crystal; symmetry; system; functional; remark; result
RuCu5; No. 155; -; r2SCAN+SOC; -; D(E) averaged from about 0.2 eV below to about 0.2 eV above EF 0.747 states/eV per atom
CZTSe (100) [I-4]/indium phosphide (100) [F-43m] junction; -; -; r2SCAN+rVV10; -; smallest cross-interface atomic separation 2.23 Å
Sr2PdGe3; Fmmm; -; r2SCAN; -; "Bader partial charge averaged over Sr sites 1.41 e; Bader partial charge averaged over Pd sites -0.89 e; Bader partial charge averaged over Ge sites -0.64 e"
LaPt2Ga5; No. 71; -; r2SCAN; -; product of resistivity and electron mean free path along the least favourable axis 22.8 ×10⁻¹⁶ Ω m²
amorphous La2O3; -; Ni on La's site, mean over sites; HSE06; "this method failed its lab check; a learned potential made the glass"; "donor level (+1/0) above Ev 0.95 eV; donor level (+1/0) below Ec 3.80 eV; acceptor level (0/-1) above Ev 1.48 eV; acceptor level (0/-1) below Ec 3.26 eV; double acceptor level (-1/-2) above Ev 3.39 eV; double acceptor level (-1/-2) below Ec 1.36 eV"
BaTiAs2O8; No. 147; ε_biax = +1.5% in the (0001) plane; PBEsol; -; "E_strain 1.062 meV per atom; mean in-plane stress σ∥ (positive = tensile) 0.903 GPa"
LaScIn; P4/nmm; -; r2SCAN; -; "absorption cross section per unit volume of a small sphere in water from 400 to 700 nm 20 μm²/μm³; absorption cross section per unit volume of a small sphere in water from 700 to 1350 nm 5.2 μm²/μm³"
amorphous silicon lanthanum calcium oxide (La/(Si+La+Ca) = 0.3, Ca/(Si+La+Ca) = 0.12); -; -; r2SCAN+rVV10; a learned potential made the glass; mass density ρm 3.91 g/cm³
ScV(PO4)2; No. 12; temp. 300 K; r2SCAN+U; -; "third- to second-order force ratio F3/F2 in percent at classical thermal displacements 13; Γ_4ph as a percentage of Γ_total for heat-carrying phonons 4; wave-like tunneling share of κL in percent 3"
Co2P3O10; No. 15; -; r2SCAN+U; -; "elastic shear modulus 24.7 GPa; modulus of elasticity in tension 64.0 GPa; transverse contraction ratio 0.30; crystallographic density Dx 2.71 g/cm³; bulk modulus 50.0 GPa; A^U 1.1"
BaPtAu4; No. 65; P = 1 GPa; SevenNet-0 (machine-learned potential); -; lowest zone-centre optic mode frequency (negative when imaginary) 21.66 cm⁻¹
Fe2PtO; No. 5; -; r2SCAN; -; "single-crystal elastic constant C11 178 GPa; single-crystal elastic constant C12 106 GPa; single-crystal elastic constant C13 146 GPa; single-crystal elastic constant C22 150 GPa; single-crystal elastic constant C23 113 GPa; single-crystal elastic constant C33 319 GPa"
Cs2MgU2Te6; No. 12; -; r2SCAN+rVV10; -; degree of transport spin polarisation 100 %
CuAl6; No. 12; P = 5 GPa; PBEsol; -; average volume per atom 14.7 Å³ per atom
HfCo4Ga3; No. 123; -; r2SCAN; -; DOS(EF) (with SOC) 0.28 per eV per atom
RbPbSbBr4Cl2; C2; -; LDA; doubtful: it relaxed to a cell whose proportions differ from the given one's by over 8%; "directionally averaged hole effective mass (harmonic mean) 1.810 m_e; frequency of the highest optical mode at Γ in the computed cell 222.7 cm⁻¹; ΔH_mix relative to RbPbSbCl6 (P312) and RbPbSbBr6 (P312) -1.189 meV per atom"